Simulation summary

When Ge2IrNd (space group Immm) is calculated with DFT-r2SCAN, the nearest neighbours (Ir–Ge) is 2.47 Å, the nearest neighbours (Ge–Ge) is 2.51 Å, the nearest neighbours (Nd–Ge) is 3.01 Å and the nearest neighbours (Nd–Ir) is 3.23 Å.
We ran r2SCAN+rVV10 on Ge3Sb5Yb8 (space group I4/mmm) and found that its nearest neighbours (Ge–Ge) is 2.52 Å, its nearest neighbours (Yb–Ge) is 2.89 Å, its nearest neighbours (Yb–Sb) is 3.00 Å and its nearest neighbours (Sb–Sb) is 3.28 Å.
When Ge3Mn2Sc3 (space group P63/mcm) is calculated with DFT-r2SCAN, the nearest neighbours (Sc–Ge) is 2.72 Å and the nearest neighbours (Mn–Mn) is 2.74 Å.
When AgPt5Y6 (space group Immm) is calculated with DFT-r2SCAN, the nearest neighbours (Y–Pt) is 2.97 Å and the nearest neighbours (Y–Ag) is 3.06 Å.
We ran DFT-r2SCAN on NiRuTa6 (space group Pm-3) and found that its nearest neighbours (Ta–Ta) is 2.55 Å, its nearest neighbours (Ta–Ni) is 2.85 Å and its nearest neighbours (Ta–Ru) is 2.85 Å.
We ran DFT-r2SCAN on Rh6UZr (space group P4/mmm) and found that its nearest neighbours (Rh–Rh) is 2.75 Å, its nearest neighbours (U–Rh) is 2.77 Å and its nearest neighbours (Zr–Rh) is 2.79 Å.
When GeSe2Te3Y6 (space group C2/m) is calculated with r2SCAN+rVV10, the nearest neighbours (Y–Ge) is 2.81 Å, the nearest neighbours (Y–Se) is 2.89 Å and the nearest neighbours (Y–Te) is 3.10 Å.
We ran r2SCAN+rVV10 on Zn(dca)2 (space group Pnma) and found that its nearest neighbours (C–N) is 1.16 Å and its nearest neighbours (Zn–N) is 1.92 Å.
When RbNa2Ge17 (space group Fd-3m) is calculated with DFT-r2SCAN, the nearest neighbours (Ge–Ge) is 2.49 Å, the nearest neighbours (Na–Ge) is 3.36 Å and the nearest neighbours (Rb–Ge) is 4.15 Å.
We ran DFT-r2SCAN on BaFeO5Sr2 (space group Immm) and found that its nearest neighbours (Fe–O) is 1.91 Å, its nearest neighbours (Sr–O) is 2.47 Å and its nearest neighbours (Ba–O) is 2.88 Å.
When C30H24N4 (space group P-1) is calculated with r2SCAN+rVV10, the nearest neighbours (C–H) is 1.08 Å, the nearest neighbours (C–N) is 1.33 Å and the nearest neighbours (C–C) is 1.38 Å.
We ran DFT-r2SCAN on GaNiRuZr (space group F-43m) and found that its nearest neighbours (Ni–Ga) is 2.68 Å, its nearest neighbours (Zr–Ni) is 2.68 Å and its nearest neighbours (Zr–Ru) is 2.68 Å.
We ran r2SCAN+rVV10 on NbTe5 (space group Cmcm) and found that its nearest neighbours (Te–Te) is 2.70 Å and its nearest neighbours (Nb–Te) is 2.87 Å.
When Nd2O3 (space group Ia-3) is calculated with DFT-r2SCAN, the nearest neighbours (Nd–O) is 2.37 Å.
We ran DFT-r2SCAN on BaHgO6Os (space group C2) and found that its nearest neighbours (Os–O) is 1.77 Å, its nearest neighbours (Hg–O) is 1.99 Å and its nearest neighbours (Ba–O) is 2.54 Å.
We ran DFT-r2SCAN on SnYb2 (space group P63/mmc) and found that its nearest neighbours (Yb–Sn) is 3.07 Å and its nearest neighbours (Yb–Yb) is 3.42 Å.
When C13H14ClN3O2 (space group P21) is calculated with r2SCAN+rVV10, the nearest neighbours (H–O) is 0.97 Å, the nearest neighbours (C–H) is 1.08 Å, the nearest neighbours (N–N) is 1.13 Å, the nearest neighbours (C–O) is 1.22 Å, the nearest neighbours (C–C) is 1.39 Å and the nearest neighbours (C–Cl) is 1.74 Å.
When Au4Ba3Sr3 (space group Amm2) is calculated with DFT-r2SCAN, the nearest neighbours (Au–Au) is 3.27 Å, the nearest neighbours (Sr–Au) is 3.27 Å and the nearest neighbours (Ba–Au) is 3.42 Å.
We ran DFT-r2SCAN on Bi2Pd9Zr (space group P4/mmm) and found that its nearest neighbours (Pd–Pd) is 2.80 Å, its nearest neighbours (Zr–Pd) is 2.80 Å and its nearest neighbours (Pd–Bi) is 2.87 Å.
When AcBaF8Rb2 (space group I-4m2) is calculated with DFT-r2SCAN, the nearest neighbours (Ac–F) is 2.51 Å, the nearest neighbours (Ba–F) is 2.67 Å and the nearest neighbours (Rb–F) is 2.85 Å.
We ran r2SCAN+rVV10 on Ba6S5 (space group C2/m) and found that its nearest neighbours (Ba–S) is 3.10 Å.
When Au2F8Hg (space group P4/mcc) is calculated with DFT-r2SCAN, the nearest neighbours (Au–F) is 1.94 Å and the nearest neighbours (Hg–F) is 2.38 Å.
We ran DFT-r2SCAN on Hf3N6NbZr2 (space group C2/m) and found that its nearest neighbours (Hf–N) is 2.21 Å, its nearest neighbours (Zr–N) is 2.29 Å and its nearest neighbours (Nb–N) is 2.32 Å.
We ran DFT-r2SCAN on AlInP2 (space group I-42d) and found that its nearest neighbours (Al–P) is 2.37 Å and its nearest neighbours (In–P) is 2.55 Å.
We ran r2SCAN+rVV10 on C2H6AlBr3Te (space group Pbcm) and found that its nearest neighbours (C–H) is 1.09 Å, its nearest neighbours (C–Te) is 2.14 Å and its nearest neighbours (Al–Br) is 2.30 Å.
We ran r2SCAN+rVV10 on AsF8Sb (space group P21/m) and found that its nearest neighbours (As–F) is 1.72 Å and its nearest neighbours (Sb–F) is 1.86 Å.
When F6HgLiNa2 (space group P1) is calculated with DFT-r2SCAN, the nearest neighbours (Li–F) is 1.90 Å, the nearest neighbours (Hg–F) is 2.08 Å and the nearest neighbours (Na–F) is 2.20 Å.
When InMgZn (space group P63/mmc) is calculated with DFT-r2SCAN, the nearest neighbours (Zn–Zn) is 2.62 Å, the nearest neighbours (Zn–In) is 2.76 Å, the nearest neighbours (Mg–Zn) is 3.01 Å and the nearest neighbours (Mg–In) is 3.02 Å.
We ran DFT-r2SCAN on As3Sn (space group Pmm2) and found that its nearest neighbours (As–As) is 2.52 Å and its nearest neighbours (Sn–As) is 2.69 Å.
When Ba3Pd4Sn2 (space group C2/m) is calculated with DFT-r2SCAN, the nearest neighbours (Pd–Sn) is 2.70 Å and the nearest neighbours (Ba–Pd) is 3.27 Å.
When La3BiO4Se3 (space group Amm2) is calculated with DFT-r2SCAN, the nearest neighbours (Bi–O) is 2.32 Å, the nearest neighbours (La–O) is 2.34 Å and the nearest neighbours (Se–Se) is 2.49 Å.
When AgLaPdY (space group Amm2) is calculated with DFT-r2SCAN, the nearest neighbours (La–Pd) is 2.95 Å, the nearest neighbours (Pd–Ag) is 2.97 Å and the nearest neighbours (Y–Ag) is 3.01 Å.